Si7GeSn6 in Imm2 was studied in GFN1-xTB (tight binding), where its V/N equals 26.4 Å^3/atom. YScIn2N4 in R-3m was studied in PET-OMat-S+D3(BJ) (machine-learned potential), where its frequency of the lowest Γ-point optical mode (negative values denote imaginary frequencies) equals 87.74 cm-1, its average lattice thermal conductivity at 300 K equals 8.964 W m⁻¹ K⁻¹, its κ_L (⊥ c, 300 K) equals 10.14 W m⁻¹ K⁻¹, its lattice thermal conductivity parallel to c (300 K) equals 6.613 W m⁻¹ K⁻¹ and its Tr(κ_L)/3 at 300 K with zero isotopic mass variance equals 8.972 W m⁻¹ K⁻¹.